Calculated properties

| formula | symmetry | theory | result |
|---|---|---|---|
| CaCu2S2 | P-3m1 | r2SCAN | net spin moment 0.0 μB per atom |
| zinc hexafluorosilicate | R-3 | HSE06 | calculated minimum vertical gap between the valence and conduction bands 8.85 eV |
| CaPdZn | Pnma | r2SCAN | elastic stiffness C44 38.6 GPa; elastic stiffness C55 24.6 GPa; elastic stiffness C66 21.9 GPa |
| Y6Al2SiS14 | P3 | r2SCAN | r.m.s. amplitude of thermal vibration of Y along the c-axis at T = 298 K 0.100 angstrom; u_rms of Y perpendicular to c at 298 K 0.088 angstrom; r.m.s. amplitude of thermal vibration of Al along the c-axis at T = 298 K 0.092 angstrom; u_rms of Al perpendicular to c at 298 K 0.087 angstrom; r.m.s. amplitude of thermal vibration of Si along the c-axis at T = 298 K 0.074 angstrom; u_rms of Si perpendicular to c at 298 K 0.084 angstrom |